With r2SCAN+rVV10 with HSE06 band edges, we obtain for a film of In(101) on rutile-structured SiO2(100) an electron barrier of 1.88 eV.
Calculations on BeLaGe2 [Cmcm] with DFT (r2SCAN) yield an absorption of a small sphere in water (400 to 700 nm) of 14 μm²/μm³ and an absorption of a small sphere in water (700 to 1350 nm) of 5.0 μm²/μm³.
Calculations on Al5Co6Si (001) [Cmmm] (terminated by 3 Co over Al2Si) with DFT (r2SCAN) yield a work function of 4.34 eV.
With DFT (r2SCAN), we obtain for Al3La2Ge [R-3m] a plasma frequency of 3.38 eV, a rms Fermi velocity of 4.65 ×10⁵ m/s, a resistivity times mean free path of 21.5 ×10⁻¹⁶ Ω m², a lowest plasma frequency of 3.08 eV, a highest plasma frequency of 3.52 eV and a resistivity times mean free path along best axis of 19.7 ×10⁻¹⁶ Ω m².
Calculations on Cs3AlTi2O7 [C2/c] with hybrid DFT (HSE06) yield a calculated band gap of 5.91 eV.
With DFT (r2SCAN), we obtain for corundum-type Ta2Mg4O9 [P-3c1] a rms displacement along one axis at 0 K (Mg) of 0.050 Å, a rms displacement along one axis at 0 K (Ta) of 0.027 Å and a rms displacement along one axis at 0 K (O) of 0.052 Å.
With hybrid DFT (HSE06), we obtain for Cd3(BO3)2 [P-1] a calculated least direct gap of 3.59 eV and a calculated band gap with spin-orbit coupling of 3.35 eV.
Calculations on K2TlVTe4 [I-42m] with r2SCAN+rVV10 yield a band centre from the valence band top (filled shells, V 3d) of -1.55 eV, an electrons per atom (filled shells, Te 5s) of 1.8, a band centre from the valence band top (filled shells, Te 5s) of -10.16 eV, an electrons per atom (filled shells, Te 5p) of 4.6 and a band centre from the valence band top (filled shells, Te 5p) of -1.61 eV.
Calculations on GaInSSe [Pmn21] with DFT (LDA) yield a hole mass (harmonic mean over directions) of 0.433 m_e.
Calculations on In2Rh3Zr [Cmmm] with DFT (r2SCAN) yield a field gradient Vzz (Zr) of 1.43 ×10²¹ V/m², a field gradient's asymmetry (Zr) of 0.47, a quadrupole coupling size (Zr) of 6.07 MHz and a highest NQR line (Zr) of 1.75 MHz.
Calculations on Bi2YbO4Br [P4/mmm] with DFT (r2SCAN) yield a hole mass (in the ab plane) of 4.6 m_e and a hole mass (along c) of 3.5 m_e.
Calculations on W6V3Ta2 [C2/m] with DFT (r2SCAN) yield an energy of formation of -0.05 eV/atom.
Calculations on a H_i center in Hf4CaSr3O12 [Pm] with hybrid DFT (HSE06) yield a transition level above valence band (+1/-1) of 4.23 eV and a transition level below conduction band (+1/-1) of 1.68 eV.
With hybrid DFT (HSE06), we obtain for V2ZrO4 [Imma] a lowest optical phonon at the zone centre (negative if imaginary) of 59.95 cm⁻¹.
Calculations on a Sr_Hf center in baddeleyite-type HfO2 with hybrid DFT (HSE06) (remark: the host may rearrange around Sr_Hf(0)) yield a metastable transition level above valence band (0/-1) of 1.33 eV and a metastable transition level below conduction band (0/-1) of 4.36 eV.
With DFT (r2SCAN), we obtain for TcMg2CaN4 [Pmn21] a largest spin moment within a sphere of 0.44 μB and a best other order less best altermagnet of -20 meV per magnetic atom.
Calculations on Ca2Rh3PtSi4 [P-4m2] with DFT (r2SCAN) yield a mean Bader basin volume (Ca) of 12.6 Å³, a mean Bader basin volume (Rh) of 21.4 Å³, a mean Bader basin volume (Pt) of 23.0 Å³ and a mean Bader basin volume (Si) of 13.7 Å³.
Calculations on Al2Zn3Pd2 [C2/m] with DFT (r2SCAN) yield a plasma frequency of 5.96 eV, a rms Fermi velocity of 10.6 ×10⁵ m/s, a resistivity times mean free path of 15.2 ×10⁻¹⁶ Ω m², a lowest plasma frequency of 4.75 eV, a highest plasma frequency of 6.97 eV and a resistivity times mean free path along best axis of 11.5 ×10⁻¹⁶ Ω m².
With DFT (r2SCAN), we obtain for Mg5S3Se2 [I-4m2] a mean electron mass of 0.25 m_e.
With DFT (r2SCAN), we obtain for Co4LaP12 [Im-3] a mean Bader basin volume (La) of 18.1 Å³, a mean Bader basin volume (Co) of 10.3 Å³ and a mean Bader basin volume (P) of 14.8 Å³.
With DFT (r2SCAN), we obtain for Heusler InZrPd2 an electrons per atom (filled shells, In 5p) of 2.4 and a band centre from the Fermi level (filled shells, In 5p) of -2.99 eV.
Calculations on K2GeClBr3 [Immm] (on the lattice of Rb2GeClBr3) with DFT (r2SCAN) yield a lowest optical phonon at the zone centre (negative if imaginary) of -130.0 cm⁻¹.
With DFT (r2SCAN), we obtain for ZnLa2Si3 [P-6m2] a nearest neighbours (Si–Si) of 2.41 Å, a nearest neighbours (Zn–Si) of 2.41 Å and a nearest neighbours (La–Si) of 3.21 Å.
With r2SCAN+U, we obtain for WMn3O6 [R-3] a mean on site force constant (Mn) of 134 N/m, a mean on site force constant (W) of 553 N/m and a mean on site force constant (O) of 196 N/m.